formula & symmetry & theory & unit cell volume (Z = 2) [Å³] \\
\hline
CdIn$_2$SiAs$_4$ & I$\bar{4}$2m & PBEsol0 & 404.7 \\
Mg$_4$ZnCdO$_6$ & C2/m & vdW-DF2 & 258.7 \\